Computed values

| formula | symmetry | theory | cell volume V [Å³] | number of formula units Z |
|---|---|---|---|---|
| CdHg4Se5 | I-4m2 | DFT (PBE) | 611.6 | 2 |